Calculated properties

chalcopyrite As2BeSi was studied in diffusion Monte Carlo on cohesion (with LDA's fixed nodes, against r2SCAN+rVV10), where its ΔE_coh (DMC − DFT) equals -0.22 eV/atom.
Within diffusion Monte Carlo on cohesion (with LDA's fixed nodes, against r2SCAN), AlCNSi (Pna21, orthorhombic) is found to have a ΔE_coh (DMC − DFT) of 0.04 eV/atom.